Simulation summary

Boltzmann equation in PET-MAD, on a structure that the potential relaxed and DFT didn't run on Ni2MgBaO6 in P-31m, temperature: 300 finished: proportion of lattice thermal conductivity due to interband phonon tunnelling at 300 K (Boltzmann transport, machine-learned interatomic potential) = 1.43 %, proportion of heat-carrying phonon scattering due to 4-phonon interactions at 300 K (Peierls-Boltzmann equation, machine-learning force field) = 5.9 %, κ-weighted median phonon MFP (MLIP, BTE, 300 K) = 27.5 nm, aa component of the lattice thermal conductivity tensor at 300 K (phonon Boltzmann equation, ML interatomic potential) = 24.44 W m⁻¹ K⁻¹, bb component of the lattice thermal conductivity tensor at 300 K (BTE with MLIP force constants) = 24.44 W m⁻¹ K⁻¹, c-axis phonon thermal conductivity κ_ph at T = 300 K (Boltzmann transport equation, MLFF) = 5.52 W m⁻¹ K⁻¹
Boltzmann equation in PET-OMat, on a structure that the potential relaxed and DFT didn't run on V3Ni2Pb2TlO12 in I4_1/acd, temperature: 300 finished: proportion of lattice thermal conductivity due to interband phonon tunnelling at 300 K (Boltzmann transport, machine-learned interatomic potential) = 52.00 %, proportion of heat-carrying phonon scattering due to 4-phonon interactions at 300 K (Peierls-Boltzmann equation, machine-learning force field) = 12.0 %, κ-weighted median phonon MFP (MLIP, BTE, 300 K) = 6.9 nm, aa component of the lattice thermal conductivity tensor at 300 K (phonon Boltzmann equation, ML interatomic potential) = 1.02 W m⁻¹ K⁻¹, bb component of the lattice thermal conductivity tensor at 300 K (BTE with MLIP force constants) = 1.02 W m⁻¹ K⁻¹, c-axis phonon thermal conductivity κ_ph at T = 300 K (Boltzmann transport equation, MLFF) = 0.74 W m⁻¹ K⁻¹
Boltzmann equation in PET-MAD, on a structure that the potential relaxed and DFT didn't run on Y3SbO3 in C2/c, temperature: 300 finished: proportion of lattice thermal conductivity due to interband phonon tunnelling at 300 K (Boltzmann transport, machine-learned interatomic potential) = 14.26 %, proportion of heat-carrying phonon scattering due to 4-phonon interactions at 300 K (Peierls-Boltzmann equation, machine-learning force field) = 7.8 %, κ-weighted median phonon MFP (MLIP, BTE, 300 K) = 11.3 nm, aa component of the lattice thermal conductivity tensor at 300 K (phonon Boltzmann equation, ML interatomic potential) = 1.65 W m⁻¹ K⁻¹, bb component of the lattice thermal conductivity tensor at 300 K (BTE with MLIP force constants) = 3.54 W m⁻¹ K⁻¹, c-axis phonon thermal conductivity κ_ph at T = 300 K (Boltzmann transport equation, MLFF) = 4.31 W m⁻¹ K⁻¹
Boltzmann equation in PET-MAD, on a structure that the potential relaxed and DFT didn't run on AuBeCuSiTe4 in I-4, temperature: 300 finished: proportion of lattice thermal conductivity due to interband phonon tunnelling at 300 K (Boltzmann transport, machine-learned interatomic potential) = 12.57 %, proportion of heat-carrying phonon scattering due to 4-phonon interactions at 300 K (Peierls-Boltzmann equation, machine-learning force field) = 23.7 %, κ-weighted median phonon MFP (MLIP, BTE, 300 K) = 7.6 nm, aa component of the lattice thermal conductivity tensor at 300 K (phonon Boltzmann equation, ML interatomic potential) = 0.81 W m⁻¹ K⁻¹, bb component of the lattice thermal conductivity tensor at 300 K (BTE with MLIP force constants) = 0.81 W m⁻¹ K⁻¹, c-axis phonon thermal conductivity κ_ph at T = 300 K (Boltzmann transport equation, MLFF) = 0.67 W m⁻¹ K⁻¹
Boltzmann equation in PET-OMat, on a structure that the potential relaxed and DFT didn't run on VMgO2 in P4/mmm, temperature: 300 finished: proportion of lattice thermal conductivity due to interband phonon tunnelling at 300 K (Boltzmann transport, machine-learned interatomic potential) = 1.02 %, proportion of heat-carrying phonon scattering due to 4-phonon interactions at 300 K (Peierls-Boltzmann equation, machine-learning force field) = 12.7 %, κ-weighted median phonon MFP (MLIP, BTE, 300 K) = 28.9 nm, aa component of the lattice thermal conductivity tensor at 300 K (phonon Boltzmann equation, ML interatomic potential) = 27.31 W m⁻¹ K⁻¹, bb component of the lattice thermal conductivity tensor at 300 K (BTE with MLIP force constants) = 27.31 W m⁻¹ K⁻¹, c-axis phonon thermal conductivity κ_ph at T = 300 K (Boltzmann transport equation, MLFF) = 23.46 W m⁻¹ K⁻¹
Boltzmann equation in PET-MAD, on a structure that the potential relaxed and DFT didn't run on SnMgP2 in I-42d, temperature: 300 finished: proportion of lattice thermal conductivity due to interband phonon tunnelling at 300 K (Boltzmann transport, machine-learned interatomic potential) = 0.84 %, proportion of heat-carrying phonon scattering due to 4-phonon interactions at 300 K (Peierls-Boltzmann equation, machine-learning force field) = 8.1 %, κ-weighted median phonon MFP (MLIP, BTE, 300 K) = 220.5 nm, aa component of the lattice thermal conductivity tensor at 300 K (phonon Boltzmann equation, ML interatomic potential) = 15.84 W m⁻¹ K⁻¹, bb component of the lattice thermal conductivity tensor at 300 K (BTE with MLIP force constants) = 15.84 W m⁻¹ K⁻¹, c-axis phonon thermal conductivity κ_ph at T = 300 K (Boltzmann transport equation, MLFF) = 17.06 W m⁻¹ K⁻¹
Boltzmann equation in PET-MAD, on a structure that the potential relaxed and DFT didn't run on LaSiAsO6 in P312, temperature: 300 finished: proportion of lattice thermal conductivity due to interband phonon tunnelling at 300 K (Boltzmann transport, machine-learned interatomic potential) = 2.80 %, proportion of heat-carrying phonon scattering due to 4-phonon interactions at 300 K (Peierls-Boltzmann equation, machine-learning force field) = 3.0 %, κ-weighted median phonon MFP (MLIP, BTE, 300 K) = 21.7 nm, aa component of the lattice thermal conductivity tensor at 300 K (phonon Boltzmann equation, ML interatomic potential) = 11.97 W m⁻¹ K⁻¹, bb component of the lattice thermal conductivity tensor at 300 K (BTE with MLIP force constants) = 11.97 W m⁻¹ K⁻¹, c-axis phonon thermal conductivity κ_ph at T = 300 K (Boltzmann transport equation, MLFF) = 8.19 W m⁻¹ K⁻¹